Calculated properties

VCs₂Br₅ [I4mm, #107] by r2SCAN+U+rVV10 => quadrupole coupling size (V) 10.6 MHz, highest NQR line (V) 2.08 MHz
Sn₂Hf₆Si [P6̄2m, #189] by r²SCAN => bulk modulus 129 GPa